DFT results

Au3Ti [Pm-3m] was studied in HISS, where its unit cell volume (4 atoms) equals 70.74 Å³.
In3Pt4Sr2 [Cmce] was studied in DFT-r2SCAN, where its unit cell volume equals 777.6 Å³, its number of atoms in the cell equals 36 and its volume per atom equals 21.60 Å³.
BiAgCa2Se4 [P2/m] was studied in AM05, where its volume of the unit cell equals 203.2 Å³ and its number of atoms in the cell equals 8.
scheelite-type ZnCaF4 was studied in DFT-PBE, where its unit-cell volume (24 atoms) equals 321.4 Å³ and its volume per atom equals 13.39 Å³.